{"formula": "B₄LaW", "sg": "Pbam", "case": "(100) facet", "xc": "DFT (r2SCAN)", "surface energy [J/m²]": 2.18}
{"formula": "GdAg12Cd12Ga11Te36", "sg": "Cm", "case": "(11-1) surface", "xc": "r2SCAN+rVV10", "surface energy [J/m²]": 0.47}
{"formula": "NiPt₂Si₃Ti₃", "sg": "P3m1", "case": "(112̄0) facet, 4.1 Å slab", "xc": "DFT (r2SCAN)", "surface energy [J/m²]": 2.21}
{"formula": "LaNi₂Si₂Ta", "sg": "P6₃/mmc", "case": "(0001) facet, spin polarisation off", "xc": "DFT (r2SCAN)", "surface energy [J/m²]": 1.53}
{"formula": "delafossite CuN₂Ta", "sg": "R3̄m", "case": "(011̄2) facet", "xc": "r2SCAN+rVV10", "surface energy [J/m²]": 1.12}
{"formula": "As₂CaGa₂", "sg": "P6₃/mmc", "case": "(0001) facet, top layer Ga, then As", "xc": "DFT (r2SCAN)", "surface energy [J/m²]": 1.03}
{"formula": "As₃H₅O₁₀", "sg": "P1̄", "case": "(111) facet, top layer H, then a half layer of O, a half layer of O and O", "xc": "r2SCAN+rVV10", "surface energy [J/m²]": 0.46}
{"formula": "CLaSc", "sg": "Pmmn", "case": "(010) facet, 18.3 Å slab", "xc": "vdW-DF3-opt1", "remark": "doubtful: it includes the strain energy of another functional's geometry", "surface energy [J/m²]": 1.02}